We ran r2SCAN+rVV10 on Sr14Ge11N6 in Pmn21 and found that its charge-current spin polarization Pj (majority spin positive) is 0.00 %, its √⟨v_F²⟩ is 4.36 10⁵ m/s, its ωp,min over all directions is 0.24 eV, its ρλ figure of merit is 68.9 10⁻¹⁶ Ω m², its ρλ figure of merit along the optimum axis is 23.8 10⁻¹⁶ Ω m² and its highest plasma frequency ωp in any direction is 3.25 eV.